According to DFT-r2SCAN, MgCN$_2$ (magnesium carbodiimide) (space group P6$_3$/mmc, No. 194) has a unit cell volume (Z = 2) of 86.88 Å³.